DFT results

Calculations on the P-vacancy pair (P_Si–Va_Hf) in HfSiO₄ (space group I4₁/amd) with PBE0 (remark: P_Si–v_Hf can rearrange into a lower defect) yield a (−/3−) level relative to the valence band maximum of 2.28 eV.
Calculations on a vacant H site (Va_H) in Na₂PtH₆ (space group Fm3̄m) with DFT-HSE06 yield a (+/0) level relative to the valence band maximum of 2.49 eV, a (+/0) level's depth below the conduction band minimum of 2.11 eV, a (0/−) level relative to the valence band maximum of 3.84 eV and a (0/−) level's depth below the conduction band minimum of 0.77 eV.